Computed values

[r2SCAN+rVV10] KNa2Bi3 (Pmmm): minimum plasma frequency over polarization directions = 2.92 eV, fraction of incident solar radiation absorbed by a flat surface = 36 %, plasmonic figure of merit −ε′/ε″ at 555 nm = 1.73, power reflection coefficient at 555 nm = 64 %, reflectivity difference ΔR between polarisations at λ = 555 nm = 76 points
[PBEsol] NiHgIn4 (Cmmm), wavelength: 633, thickness: 10: minimum plasma frequency over polarization directions = 3.21 eV, power reflection coefficient at 633 nm = 72 %, plasmonic figure of merit −ε′/ε″ at 633 nm = 0.61, lightness index L* = 87, a* (+ red, − green) = 1, CIE b* = 0.00
[PBEsol] Li2NiGe (F-43m), wavelength: 633, thickness: 10: minimum plasma frequency over polarization directions = 6.79 eV, power reflection coefficient at 633 nm = 66 %, plasmonic figure of merit −ε′/ε″ at 633 nm = 1.05, lightness index L* = 79, a* (+ red, − green) = 5, CIE b* = 20
[PBEsol] Li3Pd2Bi2 (R3m), wavelength: 633, thickness: 10: minimum plasma frequency over polarization directions = 5.44 eV, width of the transparency window above the lowest plasmon = 0.00 eV, power reflection coefficient at 633 nm = 75 %, plasmonic figure of merit −ε′/ε″ at 633 nm = 2.21, lightness index L* = 71, a* (+ red, − green) = 31
[PBE] B2 CaCd, wavelength: 250, thickness: 10: minimum plasma frequency over polarization directions = 6.03 eV, power reflection coefficient at 250 nm = 35 %, plasmonic figure of merit −ε′/ε″ at 250 nm = 0.43, lightness index L* = 83, a* (+ red, − green) = -3, CIE b* = 4
[r2SCAN+rVV10] ZrSBr (Pmmn), wavelength: 633, thickness: 10: minimum plasma frequency over polarization directions = 0.59 eV, width of the transparency window above the lowest plasmon = 0.29 eV, power reflection coefficient at 633 nm = 40 %, plasmonic figure of merit −ε′/ε″ at 633 nm = 0.00, lightness index L* = 60, a* (+ red, − green) = 20
[r2SCAN] Li2MgCd (F-43m): minimum plasma frequency over polarization directions = 7.14 eV, fraction of incident solar radiation absorbed by a flat surface = 22 %, plasmonic figure of merit −ε′/ε″ at 250 nm = 2.12, power reflection coefficient at 250 nm = 70 %, light transmittance τ_v of a layer of thickness 10 nm under daylight illumination = 62 %, reflectivity difference ΔR between polarisations at λ = 250 nm = 0 points
[PBEsol] BaCdC4 (Fmmm), wavelength: 450, thickness: 10: minimum plasma frequency over polarization directions = 2.01 eV, plasma frequency anisotropy ω_p,mid/ω_p,max along the principal axes = 1, power reflection coefficient at 450 nm = 41 %, plasmonic figure of merit −ε′/ε″ at 450 nm = 0.07, lightness index L* = 75, a* (+ red, − green) = 0.00
[PBEsol] Li3BaHg2 (P6/mmm), wavelength: 555, thickness: 10: minimum plasma frequency over polarization directions = 4.05 eV, plasma frequency anisotropy ω_p,mid/ω_p,max along the principal axes = 0.80, width of the transparency window above the lowest plasmon = 0.00 eV, power reflection coefficient at 555 nm = 73 %, plasmonic figure of merit −ε′/ε″ at 555 nm = 1.56, lightness index L* = 88
[r2SCAN+rVV10] CaY2Te7 (Cmmm): minimum plasma frequency over polarization directions = 0.71 eV, fraction of incident solar radiation absorbed by a flat surface = 45 %, plasmonic figure of merit −ε′/ε″ at 555 nm = 0.19, power reflection coefficient at 555 nm = 59 %, reflectivity difference ΔR between polarisations at λ = 555 nm = 49 points
[r2SCAN] Ca3Ni4In4 (I-43m), wavelength: 633, thickness: 10: minimum plasma frequency over polarization directions = 2.75 eV, power reflection coefficient at 633 nm = 50 %, plasmonic figure of merit −ε′/ε″ at 633 nm = 0.11, lightness index L* = 77, a* (+ red, − green) = -4, CIE b* = 4
[r2SCAN] Li4AgH3 (P3m1): minimum plasma frequency over polarization directions = 1.08 eV, fraction of incident solar radiation absorbed by a flat surface = 50 %, plasma frequency anisotropy ω_p,mid/ω_p,max along the principal axes = 1
[PBEsol] SrIn4 (I4/mmm), wavelength: 633, thickness: 10: minimum plasma frequency over polarization directions = 2.74 eV, plasma frequency anisotropy ω_p,mid/ω_p,max along the principal axes = 1, power reflection coefficient at 633 nm = 62 %, plasmonic figure of merit −ε′/ε″ at 633 nm = 0.07, lightness index L* = 85, a* (+ red, − green) = -2
[r2SCAN+rVV10] Hg4ZrCl5 (Amm2), wavelength: 633, thickness: 10: minimum plasma frequency over polarization directions = 0.23 eV, width of the transparency window above the lowest plasmon = 0.00 eV, power reflection coefficient at 633 nm = 35 %, plasmonic figure of merit −ε′/ε″ at 633 nm = 0.00, lightness index L* = 66, a* (+ red, − green) = -1
[PBE] Mg4AlB (P6/mmm), wavelength: 250, thickness: 10: minimum plasma frequency over polarization directions = 4.87 eV, power reflection coefficient at 250 nm = 74 %, plasmonic figure of merit −ε′/ε″ at 250 nm = 2.36, lightness index L* = 91, a* (+ red, − green) = 1, CIE b* = 0.00
[r2SCAN+rVV10] Ag2ZnCl6 (C222): minimum plasma frequency over polarization directions = 0.53 eV, fraction of incident solar radiation absorbed by a flat surface = 65 %, plasmonic figure of merit −ε′/ε″ at 633 nm = 0.00, power reflection coefficient at 633 nm = 40 %, reflectivity difference ΔR between polarisations at λ = 633 nm = 71 points
[PBEsol] BaMg4Cd4 (I4/mmm), wavelength: 800, thickness: 10: minimum plasma frequency over polarization directions = 4.44 eV, power reflection coefficient at 800 nm = 79 %, plasmonic figure of merit −ε′/ε″ at 800 nm = 1.11, lightness index L* = 89, a* (+ red, − green) = 0.00, CIE b* = 2
[r2SCAN] BaCuGe (P63/mmc): minimum plasma frequency over polarization directions = 1.97 eV, fraction of incident solar radiation absorbed by a flat surface = 45 %, plasmonic figure of merit −ε′/ε″ at 555 nm = 0.43, power reflection coefficient at 555 nm = 59 %, reflectivity difference ΔR between polarisations at λ = 555 nm = 30 points
[PBEsol] HgNb3S6 (P-6m2), wavelength: 555, thickness: 200: minimum plasma frequency over polarization directions = 2.02 eV, plasma frequency anisotropy ω_p,mid/ω_p,max along the principal axes = 1, power reflection coefficient at 555 nm = 30 %, plasmonic figure of merit −ε′/ε″ at 555 nm = 0.00, lightness index L* = 62, a* (+ red, − green) = 10
[r2SCAN] PtAsS (P-6m2): minimum plasma frequency over polarization directions = 0.77 eV, fraction of incident solar radiation absorbed by a flat surface = 65 %, light transmittance τ_v of a layer of thickness 200 nm under daylight illumination = 0.0 %
[r2SCAN] SrPb (Pm-3m), wavelength: 633, thickness: 10: minimum plasma frequency over polarization directions = 6.59 eV, power reflection coefficient at 633 nm = 77 %, plasmonic figure of merit −ε′/ε″ at 633 nm = 1.98, lightness index L* = 85, a* (+ red, − green) = -1, CIE b* = 28
[PBEsol] BaSb4Te3 (P4/mmm), wavelength: 633, thickness: 10: minimum plasma frequency over polarization directions = 7.13 eV, plasma frequency anisotropy ω_p,mid/ω_p,max along the principal axes = 1, width of the transparency window above the lowest plasmon = 0.00 eV, power reflection coefficient at 633 nm = 90 %, plasmonic figure of merit −ε′/ε″ at 633 nm = 3.27, lightness index L* = 95
[PBEsol] CuS (P-6m2), wavelength: 633, thickness: 200: minimum plasma frequency over polarization directions = 1.54 eV, plasma frequency anisotropy ω_p,mid/ω_p,max along the principal axes = 1, width of the transparency window above the lowest plasmon = 0.38 eV, power reflection coefficient at 633 nm = 19 %, plasmonic figure of merit −ε′/ε″ at 633 nm = 0.00, lightness index L* = 59
[PBE] CaAg2Si2 (I4/mmm), wavelength: 633, thickness: 10: minimum plasma frequency over polarization directions = 4.98 eV, lowest plasmon energy ħω_pl = 13.39 eV, plasmonic figure of merit −ε′/ε″ at 633 nm = 0.00, lightness index L* = 72, width of the energy window where the principal components of Re ε differ in sign = 0.00 eV
[r2SCAN] ZrNbS6 (Pm), wavelength: 633, thickness: 10: minimum plasma frequency over polarization directions = 0.31 eV, width of the transparency window above the lowest plasmon = 0.45 eV, power reflection coefficient at 633 nm = 25 %, plasmonic figure of merit −ε′/ε″ at 633 nm = 0.00, lightness index L* = 57, a* (+ red, − green) = 1
[r2SCAN+rVV10] ReO2F (P4/mmm): minimum plasma frequency over polarization directions = 1.66 eV, fraction of incident solar radiation absorbed by a flat surface = 34 %, plasmonic figure of merit −ε′/ε″ at 633 nm = 9.12, power reflection coefficient at 633 nm = 66 %, light transmittance τ_v of a layer of thickness 10 nm under daylight illumination = 86 %, reflectivity difference ΔR between polarisations at λ = 633 nm = 91 points
[r2SCAN] Pt3Al5Si (P4/nmm): minimum plasma frequency over polarization directions = 5.82 eV, plasma frequency anisotropy ω_p,mid/ω_p,max along the principal axes = 1, average interband ε_2 from 800 to 2500 nm = 28.2
[r2SCAN+rVV10] Nb4C2PCl2 (R3m), wavelength: 633, thickness: 10: minimum plasma frequency over polarization directions = 0.72 eV, power reflection coefficient at 633 nm = 53 %, plasmonic figure of merit −ε′/ε″ at 633 nm = 0.00, lightness index L* = 74, a* (+ red, − green) = 1, CIE b* = 12
[PBEsol] ZrBeP (P4/nmm), wavelength: 633, thickness: 10: minimum plasma frequency over polarization directions = 4.83 eV, power reflection coefficient at 633 nm = 57 %, plasmonic figure of merit −ε′/ε″ at 633 nm = 0.00, lightness index L* = 81, a* (+ red, − green) = -1, CIE b* = 2
[r2SCAN] Li2CuAl (F-43m): minimum plasma frequency over polarization directions = 7.93 eV, fraction of incident solar radiation absorbed by a flat surface = 16 %, plasmonic figure of merit −ε′/ε″ at 633 nm = 6.10, power reflection coefficient at 633 nm = 92 %, light transmittance τ_v of a layer of thickness 10 nm under daylight illumination = 65 %, reflectivity difference ΔR between polarisations at λ = 633 nm = 0 points
[PBEsol] BaSrNb2O6 (Fm-3m), wavelength: 633, thickness: 10: minimum plasma frequency over polarization directions = 4.82 eV, width of the transparency window above the lowest plasmon = 0.41 eV, power reflection coefficient at 633 nm = 70 %, plasmonic figure of merit −ε′/ε″ at 633 nm = 2.72, lightness index L* = 44, a* (+ red, − green) = 66
[PBEsol] NiGeSe (F-43m), wavelength: 633, thickness: 10: minimum plasma frequency over polarization directions = 2.00 eV, power reflection coefficient at 633 nm = 55 %, plasmonic figure of merit −ε′/ε″ at 633 nm = 0.00, lightness index L* = 78, a* (+ red, − green) = 3, CIE b* = -7